First-principles data

- CaMg2Cu (Cmcm): r2SCAN Ca 3d partial density of states at the Fermi level per eV per Ca atom 0.62, Cu 3d partial density of states at the Fermi level per eV per Cu atom 0.049
- La3NiSn3 (C2/m): r2SCAN La 5d partial density of states at the Fermi level per eV per La atom 0.87, La 4f partial density of states at the Fermi level per eV per La atom 0.062, Ni 3d partial density of states at the Fermi level per eV per Ni atom 0.48, Sn 5s partial density of states at the Fermi level per eV per Sn atom 0.018, Sn 5p partial density of states at the Fermi level per eV per Sn atom 0.28
- Hf3Ir2AuAl3 (P-62m): r2SCAN Hf 5d partial density of states at the Fermi level per eV per Hf atom 0.17, Ir 5d partial density of states at the Fermi level per eV per Ir atom 0.25, Au 5d partial density of states at the Fermi level per eV per Au atom 0.026, Al 3p partial density of states at the Fermi level per eV per Al atom 0.088
- ZrPdAl2 (Cmcm): r2SCAN Zr 4d partial density of states at the Fermi level per eV per Zr atom 0.83, Pd 4d partial density of states at the Fermi level per eV per Pd atom 0.15, Al 3p partial density of states at the Fermi level per eV per Al atom 0.16
- Au2SnAs (R-3m): r2SCAN Au 5d partial density of states at the Fermi level per eV per Au atom 0.13, Sn 5s partial density of states at the Fermi level per eV per Sn atom 0.071, Sn 5p partial density of states at the Fermi level per eV per Sn atom 0.40, As 4s partial density of states at the Fermi level per eV per As atom 0.015, As 4p partial density of states at the Fermi level per eV per As atom 0.75
- V3CrCo12 (P4/mmm): r2SCAN V 3d partial density of states at the Fermi level per eV per V atom 0.33, Cr 3d partial density of states at the Fermi level per eV per Cr atom 0.46, Co 3d partial density of states at the Fermi level per eV per Co atom 0.76
- CaAl3 (R-3m): r2SCAN Ca 3d partial density of states at the Fermi level per eV per Ca atom 0.35, Al 3p partial density of states at the Fermi level per eV per Al atom 0.29
- CoPt6Ge (Fmmm): r2SCAN Co 3d partial density of states at the Fermi level per eV per Co atom 0.44, Pt 5d partial density of states at the Fermi level per eV per Pt atom 0.69, Ge 4s partial density of states at the Fermi level per eV per Ge atom 0.099, Ge 4p partial density of states at the Fermi level per eV per Ge atom 0.12
- LaNi3Zn2 (P6/mmm): r2SCAN La 5d partial density of states at the Fermi level per eV per La atom 0.56, La 4f partial density of states at the Fermi level per eV per La atom 0.10, Ni 3d partial density of states at the Fermi level per eV per Ni atom 0.39, Zn 3d partial density of states at the Fermi level per eV per Zn atom 0.013
- Mg2RhPd2Zn5 (P4/mbm): r2SCAN Rh 4d partial density of states at the Fermi level per eV per Rh atom 0.58, Pd 4d partial density of states at the Fermi level per eV per Pd atom 0.13, Zn 3d partial density of states at the Fermi level per eV per Zn atom 0.006
- Li2Pd3Ag4 (C2/m): r2SCAN Pd 4d partial density of states at the Fermi level per eV per Pd atom 0.31, Ag 4d partial density of states at the Fermi level per eV per Ag atom 0.048
- La2YPt4Ga3 (P-4m2): r2SCAN La 5d partial density of states at the Fermi level per eV per La atom 0.71, La 4f partial density of states at the Fermi level per eV per La atom 0.087, Y 4d partial density of states at the Fermi level per eV per Y atom 0.58, Pt 5d partial density of states at the Fermi level per eV per Pt atom 0.37, Ga 4s partial density of states at the Fermi level per eV per Ga atom 0.042, Ga 4p partial density of states at the Fermi level per eV per Ga atom 0.47
- Ti2TaNb (P4/mmm): r2SCAN Ti 3d partial density of states at the Fermi level per eV per Ti atom 0.94, Ta 5d partial density of states at the Fermi level per eV per Ta atom 1.04, Nb 4d partial density of states at the Fermi level per eV per Nb atom 1.12
- Lu7Ni2Te2 (Imm2): r2SCAN Lu 5d partial density of states at the Fermi level per eV per Lu atom 0.86, Lu 4f partial density of states at the Fermi level per eV per Lu atom 0.002, Ni 3d partial density of states at the Fermi level per eV per Ni atom 0.27, Te 5s partial density of states at the Fermi level per eV per Te atom 0.010, Te 5p partial density of states at the Fermi level per eV per Te atom 0.050
- Y3CuZn2 (Cmmm): r2SCAN Y 4d partial density of states at the Fermi level per eV per Y atom 1.07, Cu 3d partial density of states at the Fermi level per eV per Cu atom 0.10, Zn 3d partial density of states at the Fermi level per eV per Zn atom 0.017
- GdY2Cu3In3 (Amm2): r2SCAN Gd 5d partial density of states at the Fermi level per eV per Gd atom 0.59, Gd 4f partial density of states at the Fermi level per eV per Gd atom 0.020, Y 4d partial density of states at the Fermi level per eV per Y atom 0.62, Cu 3d partial density of states at the Fermi level per eV per Cu atom 0.066, In 5s partial density of states at the Fermi level per eV per In atom 0.021, In 5p partial density of states at the Fermi level per eV per In atom 0.31